Calculated properties

Within Boltzmann equation in r²SCAN, tetragonal terbium phosphate is found to have an off-diagonal fraction κOD/κL at 300 K (BTE, r2SCAN) of 1.00 %, a highest-to-lowest directional ratio of lattice thermal conductivity κl at 300 K obtained by solving the BTE with r2SCAN force constants of 1.35, a 300 K lattice thermal conductivity (LTC) in the lowest-κ direction from r2SCAN Boltzmann transport calculations of 14.15 W m-1 K-1, a mean relative phonon linewidth at 300 K (BTE, r2SCAN) of 1.00 % and a mean phonon thermal conductivity at 300 K calculated with the r2SCAN functional of 15.8 W m-1 K-1.